Calculated properties

AgPdSn₂F₁₁ (space group C2/m) was studied in r²SCAN, where its conventional cell volume equals 449.4 Å³ and its number of formula units Z equals 2.